orthorhombic Ca-Mg-Cu compound Ca2Mg2Cu (Ibam)
functional: r2SCAN
average Bader volume of Ca: 18.9 Å^3
average Bader volume of Mg: 30.2 Å^3
average Bader volume of Cu: 35.2 Å^3

orthorhombic hafnium cobalt phosphide HfCoP (Pnma)
functional: r2SCAN
formation enthalpy: -1.10 eV atom⁻¹

ZnInGaTe4 (I-4), at 300 K
functional: r2SCAN+rVV10
third-order force as a percentage of the second-order force for classical thermal displacements: 19
percentage contribution of four-phonon processes to the scattering of heat-carrying phonons: 9
percentage of κ_lat carried by phonon coherences: 1

cubic Ag4 O4 S1 Te1 (P213)
functional: DD-RSH-CAM
calculated largest energy gap near the Fermi level: 2.375 eV
calculated gap between the highest occupied and lowest unoccupied levels: 2.375 eV

tetragonal ordered Cd0.5Zn0.5Se (I-42d)
functional: WC
remark: doubtful: it includes the strain energy of another functional's geometry
formation enthalpy: -0.60 eV atom⁻¹

cubic palladium sulfide Pd2S (Pn-3m)
functional: r2SCAN
volumetric mass density: 6.20 g/cm³
cohesive energy: 3.59 eV atom⁻¹
total DOS at the Fermi energy: 0.507 per eV per atom

monoclinic calcium lanthanum silver telluride CaLaAgTe3 (P21/m), T = 300 K
functional: r2SCAN+rVV10
median heat-carrier speed in the least thermally conductive direction: 1.0 km/s
median heat-carrier lifetime in the least thermally conductive direction: 21 ps

fcc Al(100) grown on hexagonal Sc5Si3(10-10)
functional: r2SCAN+rVV10
work of separation W_sep: 2.60 J/m^2
shortest interatomic distance across the interface: 2.50 Å
work function difference (Al minus Sc5Si3): 1.06 eV

tetragonal ordered Cs0.25K0.25Na0.5ZnP (I4mm)
functional: r2SCAN
remark: doubtful
reciprocal of the direction-averaged inverse hole effective mass: 0.506 m₀

tetragonal yttrium sulfide Y3S4 (I4/mmm)
functional: r2SCAN
minimum Y–S interatomic distance: 2.73 Å

MgCN2 (R-3m), V on Mg's site
functional: r2SCAN with HSE06 band edges
ZPL of the conduction-band-to-defect transition (initial charge state +1): 3.15 eV
lattice relaxation energy for electron capture by the +1 charge state: 0.76 eV
mean phonon energy ħω for electron capture at q = +1: 98 meV
Huang–Rhys factor (lower bound) for electron capture in the +1 charge state: 7.7
classical barrier height Eb for radiationless electron capture at defect charge +1: 1.88 eV
emission peak energy for radiative electron capture in charge state +1: 2.39 eV

a-Ge0.45Se0.38As0.17
functional: r2SCAN+rVV10
remark: a learned potential made the glass
harmonic vibrational heat capacity per unit mass at 500 K: 0.324 J/g·K
harmonic vibrational heat capacity per unit mass at 600 K: 0.326 J/g·K